r²SCAN0 run on BaMg2P2 (space group P-3m1, no. 164) finished: computed Eg^dir = 3.36 eV, calculated density = 3.30 g/cm³, E_hull (compound itself excluded from the hull) = -118 meV per atom
HSE06 run on YIn2Ga3O9 (space group P6_3cm, no. 185) finished: computed Eg^dir = 3.79 eV, computed band gap with SOC = 3.72 eV
HSE06 run on GeO2 (space group Pbcn, no. 60) finished: computed Eg^dir = 4.13 eV; vs experiment: GeO2 (rutile, P42/mnm): optical gap 5.35 eV (direct-allowed transition)
r2SCAN run on CaMn2GeN4 (space group I-42m) finished: computed Eg^dir = 0.66 eV